First-principles data

| Compound | Space group | Method | Volume of the conventional unit cell (hexagonal axes, Z = 6) [Å³] | Volume per atom [Å³] |
|---|---|---|---|---|
| ScRhO3 | R3c | r2SCAN+rVV10 | 330.0 | 11.00 |